## Ta2V2C3 (space group P-1)
SevenNet-l3i5 (machine-learned potential) results
cell volume: 79.29 Å³
number of atoms in the cell: 7